First-principles data

crystal  symmetry  method  result
InCuPdZr  #216  LAK  unit cell volume 290.0 Å³; number of formula units Z 4
LiMg2CoFeS5  P1  r2SCAN meta-GGA  unit-cell volume 206.3 Å³; number of atoms in the cell 10
dicobalt boride (Co₂B)  #140  HSEsol  conventional cell volume (12 atoms) 101.4 Å³; volume per atom 8.450 Å³
ZrTiCr4  P63mc  r2SCAN meta-GGA  conventional cell volume 171.0 Å³; number of formula units Z 2
CaWO4  I41/a  PET-OMAD-S (machine-learned potential)  unit cell volume (24 atoms) 307.3 Å³; volume per atom 12.81 Å³
Mg3CdS4  Pm-3m  DFT (PBE)  volume of the conventional unit cell 149.8 Å³; number of atoms in the cell 8; volume per atom 18.72 Å³
CaSrO₂  #123  HSE06 hybrid DFT  conventional cell volume 62.26 Å³; number of formula units Z 1
rock-salt yttrium bismuthide  -  CHGNet 0.3.0 (machine-learned potential)  volume of the unit cell (Z = 4) 255.9 Å³
Sn₂Hg₃K₂S₈  #41  r2SCAN meta-GGA  unit-cell volume 1705 Å³; number of atoms in the cell 60; volume per atom 28.41 Å³
Ga5Te6Cl3  Pm  r²SCAN+rVV10  unit cell volume 493.5 Å³; number of formula units Z 1; volume per atom 35.25 Å³
MnCoPtSn  P42/mmc  r2SCAN meta-GGA  unit cell volume (Z = 2) 121.3 Å³
InGa2SbAs2  Imm2  DFT (PBEsol)  unit cell volume 316.5 Å³; number of atoms in the cell 12